DFT (r2SCAN) run on LiInSi2O6 (C2/c, no. 15) finished: calculated Eg^dir = 4.72 eV
r2SCAN+rVV10 run on KMoON (P63mc, no. 186) finished: calculated Eg^dir = 1.15 eV